DFT results

Zn6As5 (R-3c)
functional: r²SCAN
ħω_p (intraband, unscreened): 2.73 eV
minimum unscreened ħω_p over polarizations: 2.28 eV
energy of the lowest plasmon mode: 15.74 eV
solar absorptance of an opaque sample: 60 %
visible light transmittance of a 10 nm film: 32 %
hyperbolic spectral bandwidth Δ(ħω): 0.00 eV

Ba₃Sr₂Sb₃ (barium strontium antimonide) (P6₃/mcm, no. 193)
functional: r2SCAN+SOC
electronic DOS in a window of about ±0.4 eV centered on the Fermi energy: 0.375 states/eV per atom

Ca₂Ni₄InAs₃ (calcium nickel indium arsenide) (P4̄m2, no. 115)
functional: r²SCAN
real part ε1 of the complex permittivity for 633 nm light: -4.5
optical dielectric constant (imaginary part, 633 nm): 12

PuMnGe (plutonium manganese germanide) (P6₃/mmc, no. 194)
functional: r²SCAN
partial DOS of Pu 6d states at EF per eV and Pu atom: 0.23
partial DOS of Pu 5f states at EF per eV and Pu atom: 3.17
partial DOS of Mn 3d states at EF per eV and Mn atom: 0.25
partial DOS of Ge 4s states at EF per eV and Ge atom: 0.009
partial DOS of Ge 4p states at EF per eV and Ge atom: 0.40

rock salt terbium monoselenide
functional: r²SCAN
nearest-neighbour Tb–Se distance: 2.88 Å

ScAl₃ (100)/AgCuS (010) junction
functional: r2SCAN+rVV10
shortest interatomic distance across the interface: 2.52 Å
interface dipole (ID): -1.59 eV

AuIn intermetallic, slab cut parallel to the (001) plane, ca. 13 Å thick, outermost indium exchanged for tin
functional: HISS+SOC
remark: doubtful
electronic DOS in a window of about ±0.2 eV centered on the Fermi energy: 0.335 states/eV per atom

Cu₂Cr₃NbS₈ (copper chromium niobium sulfide) (C2, no. 5)
functional: r²SCAN
nearest-neighbour Cu–S distance: 2.25 Å
nearest-neighbour Cr–S distance: 2.40 Å
nearest-neighbour Nb–S distance: 2.40 Å

C₁₀H₂₄Cu₂N₄O₈ (P1̄, no. 2), pressurized to 0.5 GPa
functional: rev-vdW-DF2+U
remark: not the ground state
magnetization M: 0.04 Bohr magnetons per atom

TlLuBeS3 (Cmcm)
functional: r²SCAN
density-of-states mass of conduction electrons: 4.0 m0
effective density of states in the conduction band at 300 K: 2e+20 cm⁻³
energy separation between the two lowest conduction bands: 0.00 eV
hole effective mass mh*: 0.66 m0
effective hole mass for density of states calculations: 0.64 m0
effective density of states in the valence band at 300 K: 1.3e+19 cm⁻³

YSc2InN4 (I4/mmm)
functional: GGA-PBEsol
C33: 339.8 GPa
C44: 126.3 GPa
Poisson's ratio νH in the Hill approximation: 0.234
longitudinal sound velocity vl (polycrystalline): 7.760 km s⁻¹
polycrystalline transverse sound velocity: 4.570 km s⁻¹
θD from the mean sound velocity: 651.4 K

Ge3Se4O2 (P1), +2.4% biaxial strain in the (010) plane
functional: GGA-PBEsol
lowest Γ-point phonon frequency excluding acoustic modes (imaginary reported as negative): 44.86 cm-1
mean electronic dielectric constant ε∞: 7.990
static refractive index n(0) averaged over directions: 2.827